* RuAl$_{2}$Sn$_{4}$ [P4/mmm]: r²SCAN volume of the unit cell (Z = 1) 154.7 Å³, volume per atom 22.10 Å³
* Au$_{2}$Cu [P$\bar{1}$]: r²SCAN volume of the unit cell (Z = 1) 46.66 Å³, volume per atom 15.55 Å³